Computed values

Pd2Ni2Zr2HfSb4 (Pm) by r2SCAN => principal EFG component V_zz at the Hf site -13.1 ×10²¹ V/m², quadrupole asymmetry parameter for hafnium 0.88, magnitude of C_Q(Hf) 1066 MHz, position of the highest-frequency peak in the hafnium NQR spectrum 209 MHz